Calculated properties

Within r2SCAN+rVV10, RbBeI₃ [C2/m] is found to have a vibrational entropy (50 K) of 68.0 J/(mol K), a vibrational entropy (100 K) of 127.0 J/(mol K), a vibrational entropy (200 K) of 198.0 J/(mol K), a vibrational entropy (298 K) of 243.0 J/(mol K), a vibrational entropy (600 K) of 327.0 J/(mol K) and a vibrational entropy (1000 K) of 390.0 J/(mol K).
Within PBEsol+DMFT, PtNi₃ [R3̄m] (+1.5% shear strain between [1-100] and [0001]) is found to have an electronic heat capacity coefficient γ of 70.96 mJ/(mol K²).
BeZnSn₂As₄ [I4̄2m] was studied in first-order quasi-harmonic phonons in HSE06 (with r2SCAN's k-mesh correction), where its mean linear thermal expansion at 300 K by HSE06 equals 6.3 10⁻⁶/K, its mean linear thermal expansion from 300 to 1000 K by HSE06 equals 7.1 10⁻⁶/K, its mean Grüneisen parameter at 300 K by HSE06 equals 0.78, its thermal pressure coefficient at 300 K by HSE06 equals 1.22 MPa/K, its Reuss bulk modulus at 300 K by HSE06 equals 64.0 GPa and its heat capacity at constant pressure at 300 K by HSE06 equals 182.4 J/(mol K).
Within PBEsol+DMFT, TaMoW₂ [Fm3̄m] (on the lattice of TaNbW2) is found to have an electronic heat capacity coefficient γ of 4.568 mJ/(mol K²).
Pd₃Ni₃Cd₂ [Pmmm] was studied in PBEsol+DMFT, where its electronic heat capacity coefficient γ equals 129.20 mJ/(mol K²).
Within DFT (r2SCAN), LiCaPt₂Si₂ [P3̄m1] is found to have an energy above hull of 3 meV/atom, a cohesive energy of 4.99 eV/atom, a states at Fermi level of 0.35 per eV per atom, an unenhanced Sommerfeld coefficient of 4.98 mJ/(mol K²), a density of 7.91 g/cm³ and a formation energy with spin-orbit coupling of -0.919 eV/atom.
Within DFT (r2SCAN), Sc6SiAs2Se3 [C2/m] is found to have an energy above hull of 6 meV/atom, a cohesive energy of 5.14 eV/atom, a states at Fermi level of 0.32 per eV per atom, an unenhanced Sommerfeld coefficient of 9.1 mJ/(mol K²) and a density of 4.61 g/cm³.
cubic perovskite RbCaH₃ was studied in DFT (r2SCAN), where its isochoric heat capacity (50 K) equals 25.5 J/(mol K), its isochoric heat capacity (100 K) equals 44.0 J/(mol K), its isochoric heat capacity (200 K) equals 67.5 J/(mol K), its isochoric heat capacity (298 K) equals 83.0 J/(mol K), its isochoric heat capacity (600 K) equals 107.0 J/(mol K) and its isochoric heat capacity (1000 K) equals 117.0 J/(mol K).